Calculated properties

Task: estimate the r2SCAN result for Rh3Pt3Sn2 intermetallic (Pmmm).
Answer: number of electrons in occupied 4d states per Rh atom 8.3, band center ε_4d − E_F of occupied Rh states -2.38 eV, number of electrons in occupied 5d states per Pt atom 8.9, band center ε_5d − E_F of occupied Pt states -3.50 eV, number of electrons in occupied 5s states per Sn atom 1.4 and band center ε_5s − E_F of occupied Sn states -7.81 eV

Task: estimate the r2SCAN result for scandium chromium zinc carbide (Sc2Cr4Zn3C3) (C2/c).
Answer: number of electrons in occupied 2p states per C atom 3.3 and band center ε_2p − E_F of occupied C states -4.04 eV